Compound; Symmetry; Theory; Energy above hull (E_hull) [meV atom⁻¹]; Cohesive energy [eV per atom]; DOS(EF) [per eV per atom]; Unenhanced Sommerfeld coefficient γ [mJ/(mol K²)]; ρ_calc [g/cc]; SOC-corrected formation energy [eV per atom]
Ti8IrPd3; P4/mmm; r²SCAN; 4; 5.27; 0.57; 16.2; 7.86; -0.529
Sr2IrZn; R3m; r2SCAN+rVV10; 0.0; 3.60; 0.83; 7.80; 5.62; -0.284